{"compound": "V6GaGe", "space_group": "#200", "method": "r2SCAN meta-GGA", "net magnetic moment [μB per formula unit]": 0.00}
{"compound": "Ca6C9H9Br10Cl2", "space_group": "#147", "method": "r2SCAN meta-GGA", "net magnetic moment [μB/formula unit]": 0.00}
{"compound": "MgCrO3", "space_group": "#148", "method": "DFT (PBEsol)", "remark": "another spin order may be lower", "magnetic moment [μB/formula unit]": 2.0}
{"compound": "CaEu2Al6Ge6", "space_group": "#162", "method": "DFT (PBEsol)", "remark": "another spin order may be lower", "magnetic moment [μB per formula unit]": 13.72}